First-principles data

With PET-MAD (a learned potential that was trained on r²SCAN), at its own relaxed structure and not DFT's, we obtain for hexagonal hafnium diboride a volume of the unit cell (3 atoms) of 29.34 Å³.
Calculations on RbScC2O6 in R-3 with LDA yield a volume of the unit cell (hexagonal axes, 30 atoms) of 381.0 Å³.
With HSE06+D3(BJ), we obtain for Ta2MoVS8 in Pmm2, #25 a volume of the unit cell of 210.9 Å³ and a number of atoms in the cell of 12.
Calculations on CsTlSn2Te6 in P3_1, #144 with r2SCAN yield a volume of the unit cell of 1250 Å³ and a number of formula units Z of 3.
Calculations on InGaNSb in R3m, #160 with PET-MAD-S 1.6 (machine-learned potential) yield a volume of the unit cell (hexagonal axes, Z = 3) of 260.2 Å³.
With r²SCAN+U, we obtain for Mn7O8 in C2/m, #12 a volume of the unit cell (Z = 2) of 332.4 Å³ and a volume per atom of 11.08 Å³.
With PET-OMat-S (machine-learned potential), we obtain for TiTaN in Cmmm a volume of the unit cell of 156.0 Å³ and a number of atoms in the cell of 12.
With PBEsol, we obtain for Al5Co2MnPtAu in Pm, #6 a volume of the unit cell (10 atoms) of 130.0 Å³.
Calculations on Ta in Im-3m with optB88-vdW yield a volume of the unit cell (2 atoms) of 36.36 Å³.
With r2SCAN, we obtain for NiRh2Sn4 in C2/m a volume of the unit cell of 271.9 Å³ and a number of formula units Z of 2.
Calculations on CdMnSe2 in Cm, #8 with PBEsol yield a volume of the unit cell of 206.6 Å³, a number of atoms in the cell of 8 and a volume per atom of 25.82 Å³.
With optB88-vdW, we obtain for Ru2AgNiAl4 in P4mm, #99 a volume of the unit cell (8 atoms) of 111.7 Å³.
With PBEsol, we obtain for AlAsN2O in Cc, #9 a volume of the unit cell (Z = 4) of 274.8 Å³ and a volume per atom of 13.74 Å³.
Calculations on HfAgF6 in Fm-3m with PBEsol yield a volume of the unit cell (32 atoms) of 581.7 Å³.
With r²SCAN+rVV10, we obtain for BaCu2TiS4 in P2, #3 a volume of the unit cell (8 atoms) of 187.4 Å³ and a volume per atom of 23.42 Å³.
With HSE06, we obtain for Mg2HfZr3In2 in Fmmm, #69 a volume of the unit cell (32 atoms) of 693.6 Å³ and a volume per atom of 21.68 Å³.
With r²SCAN+D3(BJ), we obtain for UB2O6 in C2 a volume of the unit cell (18 atoms) of 228.2 Å³.
With PBEsol, we obtain for β-zirconium monosilicide in Cmcm, #63 a volume of the unit cell of 137.7 Å³ and a number of formula units Z of 4.
With PBEsol, we obtain for BaLaCuS3 in P2_1/m, #11 a volume of the unit cell of 303.7 Å³ and a number of formula units Z of 2.
With PBE+D3(BJ), we obtain for Hf5S3Se7 in Cm a volume of the unit cell of 706.7 Å³ and a number of formula units Z of 2.
Calculations on CsPbHgCl5 in C2/c, #15 with r²SCAN+rVV10 yield a volume of the unit cell of 1094 Å³ and a number of atoms in the cell of 32.
With r2SCAN, we obtain for In2NSb in R3m, #160 a volume of the unit cell (hexagonal axes, 12 atoms) of 289.8 Å³.
Calculations on Nb5GaSn2 in I4/mcm, #140 with r2SCAN yield a volume of the unit cell of 587.2 Å³ and a number of formula units Z of 4.
Calculations on SiGeSb2Se6 in R3 with rev-vdW-DF2 yield a volume of the unit cell (hexagonal axes, 30 atoms) of 798.2 Å³.
With r2SCAN, we obtain for Sc5Ga2Al13 in P4/m, #83 a volume of the unit cell of 339.4 Å³ and a number of formula units Z of 1.
With PBEsol, we obtain for TiW in Cmmm, #65 a volume of the unit cell (Z = 2) of 62.57 Å³.
Calculations on Ti4PAsBiSb in P2/m with r2SCAN yield a volume of the unit cell of 153.8 Å³ and a number of atoms in the cell of 8.
Calculations on Pt2SbTe in P-6m2, #187 with r²SCAN+rVV10 yield a volume of the unit cell (4 atoms) of 84.80 Å³.
With r2SCAN, we obtain for Li5Mn2CuP4 in I-4, #82 a volume of the unit cell (24 atoms) of 372.2 Å³ and a volume per atom of 15.51 Å³.
With OFR2, we obtain for HfAu4Zn in F-43m, #216 a volume of the unit cell (24 atoms) of 435.8 Å³.
Calculations on CaLaAgTe3 in P2_1/m, #11 with LDA yield a volume of the unit cell (Z = 2) of 354.3 Å³.
With r2SCAN, we obtain for ZnSiAs2 in R3m a volume of the unit cell (hexagonal axes, Z = 3) of 261.3 Å³.